Na2Ba5Br12 (C2/m, No. 12) by r²SCAN+rVV10 → hull distance 80 meV per atom, cohesive energy (E_coh) 3.96 eV per atom, ρ 3.98 g/cm3
Li3Ca2NpS6 (C2/m) by DFT (r2SCAN) → hull distance 40 meV per atom, cohesive energy (E_coh) 4.41 eV per atom, ρ 3.54 g/cm3, spin-orbit-corrected formation energy per atom -1.835 eV per atom
K2Ga2Sb2O7 (P-3m1, No. 164) by DFT (r2SCAN) → hull distance 0.0 meV per atom, cohesive energy (E_coh) 4.34 eV per atom, ρ 4.04 g/cm3, spin-orbit-corrected formation energy per atom -1.847 eV per atom
Cs5AgI4 (I4/mmm, No. 139) by r²SCAN+rVV10 → hull distance 83 meV per atom, cohesive energy (E_coh) 2.65 eV per atom, ρ 3.81 g/cm3, spin-orbit-corrected formation energy per atom -1.348 eV per atom
Cs3Pu2Cl9 (R-3c, No. 167) by r²SCAN+U → hull distance 7 meV per atom, ρ 4.21 g/cm3
RbBiOsO6 (P312, No. 149) by DFT (r2SCAN) → hull distance 82 meV per atom, cohesive energy (E_coh) 4.36 eV per atom, ρ 5.84 g/cm3, spin-orbit-corrected formation energy per atom -1.169 eV per atom
Rb2PbNp2Se6 (C2/m) by r²SCAN+rVV10 → hull distance 0.0 meV per atom, cohesive energy (E_coh) 4.25 eV per atom, ρ 5.90 g/cm3, spin-orbit-corrected formation energy per atom -1.428 eV per atom
PbIrF7 (P-1, No. 2) by r²SCAN+rVV10 → hull distance 0.0 meV per atom, cohesive energy (E_coh) 3.91 eV per atom, ρ 7.40 g/cm3, spin-orbit-corrected formation energy per atom -2.015 eV per atom
Li3ReO4 (P2/c) by DFT (r2SCAN) → hull distance 31 meV per atom, cohesive energy (E_coh) 4.98 eV per atom, ρ 6.60 g/cm3, spin-orbit-corrected formation energy per atom -2.019 eV per atom